DFT results

We ran r²SCAN on monoclinic Mn3Cu5 (P2/m) (using the Mn3Pd5 cell parameters) and found that its DOS within ~0.4 eV of EF is 0.457 states/eV per atom and its largest on-site spin moment is 4.278 μ_B. We ran r²SCAN on BaAu (Pnma) and found that its DOS within ~0.4 eV of EF is 0.645 states/eV per atom. We ran HSE06 on triclinic Ag8In2Sn (P-1) and found that its DOS within ~0.4 eV of EF is 0.237 states/eV per atom. We ran HSE06 on Li2Sn3PbTe6 (C2/m) and found that its DOS within ~0.4 eV of EF is 0.320 states/eV per atom. When a substitutional bismuth impurity at the calcium site in tetragonal SrCaNb2O6 (I-42m) (substitution level 1/4) is calculated with HSE06, the DOS within ~0.4 eV of EF is 0.244 states/eV per atom. We ran N12 on rhombohedral Co2NiCu3Sn6 (R-3) (under an applied pressure of 16 GPa) and found that its DOS within ~0.4 eV of EF is 0.473 states/eV per atom. When rhombohedral Al7P2NSb4 (R3m) is calculated with PBEsol, the DOS within ~0.4 eV of EF is 0.131 states/eV per atom. When orthorhombic Fe2BiSbO8 (Immm) is calculated with LDA, the DOS within ~0.4 eV of EF is 0.427 states/eV per atom and the largest on-site spin moment is 3.679 μ_B. We ran PBEsol on monoclinic AgSn2Sb3 (Cm) and found that its DOS within ~0.4 eV of EF is 0.281 states/eV per atom. We ran BEEF-vdW on orthorhombic Fe4Co3PdB4 (Amm2) (sheared by +3.6% between the [100] and [010] axes) and found that its DOS within ~0.4 eV of EF is 0.844 states/eV per atom, its near-EF spin polarization is -37.02 % and its largest on-site spin moment is 1.993 μ_B. We ran PBEsol on a neutral niobium vacancy in tetragonal NbMo4Pt2Cu (P-4m2) (supercell size: 32 atoms) and found that its DOS within ~0.4 eV of EF is 0.884 states/eV per atom. When tetragonal RuRh2In3 (P4/mmm) is calculated with HLE17 (remark: doubtful: the average over energy may be far from the value at the Fermi level itself, and can even change the other way), the DOS within ~0.4 eV of EF is 0.409 states/eV per atom. We ran HSEsol on a neutral Te-on-Pd antisite (site 3 of 3) in Ti2Pd3Te8Se2 (P3m1) (45-atom cell) and found that its DOS within ~0.4 eV of EF is 0.371 states/eV per atom. We ran r²SCAN on a substitutional cadmium impurity at the silver site in cubic CrAg3Se4 (P-43m) (substitution level 1/12) and found that its DOS within ~0.4 eV of EF is 0.490 states/eV per atom, its near-EF spin polarization is 36.45 %, its net spin magnetisation per cell is 5.672 μ_B and its largest on-site spin moment is 2.251 μ_B. When Hf3Pt5 (Pbam) is calculated with r2SCAN+rVV10 (remark: doubtful: the average over energy may be far from the value at the Fermi level itself, and can even change the other way), the DOS within ~0.4 eV of EF is 0.444 states/eV per atom. We ran v2-sregTM on cubic TaCoNiAl (F-43m) ((1,1) superlattice) and found that its DOS within ~0.4 eV of EF is 0.884 states/eV per atom.